Computed values

We ran r²SCAN on AgCrSnSe2S2 (Imm2) and found that its Neel temperature is 92 K, its mean field temperature is 141 K, its Curie Weiss temperature is 30 K, its magnon bandwidth is 39 meV, its fastest magnon speed is 7.7 km/s and its slowest magnon speed is 5.6 km/s.